DFT results

triclinic BiMg3O5 (P-1) was studied in r2SCAN+rVV10, where its unit cell volume (Z = 8) equals 799.2 Å³. trigonal AgMnIO6 (P312) was studied in DFT-r2SCAN, where its volume of the unit cell (Z = 1) equals 113.6 Å³. cubic Li6PO5Cl (F-43m) was studied in DFT-r2SCAN, where its conventional cell volume (52 atoms) equals 550.1 Å³. monoclinic ordered Cd0.4Hg0.6S0.2Te0.8 (Cm) was studied in N12, where its unit cell volume (20 atoms) equals 659.8 Å³. Within PET-OMat-S+D3(BJ) (machine-learned potential), trigonal Mg3SeTe2 (P3m1) is found to have a cell volume V (12 atoms) of 366.0 Å³. K2SI3Br3 (Fmm2) was studied in DFT-HSE06, where its unit cell volume (36 atoms) equals 1293 Å³. trigonal CoSb2O6 (P321) was studied in r2SCAN+U, where its volume of the unit cell (Z = 3) equals 295.6 Å³. Within DFT-r2SCAN, IrPb2 (Fd-3m) is found to have a conventional cell volume (Z = 16) of 1333 Å³. Within r2SCAN+rVV10, orthorhombic KHgI3 (Pna21) is found to have a unit cell volume of 811.6 Å³ and a number of formula units Z of 4. Ir2PtNiSi4 (Pm) was studied in DFT-PBE, where its cell volume (Z = 1) equals 113.8 Å³ and its volume per atom equals 14.23 Å³. Within MACE-MPA-0 (machine-learned potential), rhombohedral PbSi4CGe4 (R3m) is found to have a unit-cell volume (hexagonal axes, Z = 3) of 679.0 Å³. Within DFT-r2SCAN, HgAl4As4S (R3m) is found to have a cell volume V (hexagonal axes, 30 atoms) of 700.8 Å³ and a volume per atom of 23.36 Å³.